Simulation summary

SiO0.4N1.07 glass / r2SCAN+rVV10 (remark: a learned potential made the glass) / isochoric specific heat capacity from harmonic phonons at 500 K: 0.958 kJ/(kg K) / isochoric specific heat capacity from harmonic phonons at 600 K: 1.03 kJ/(kg K)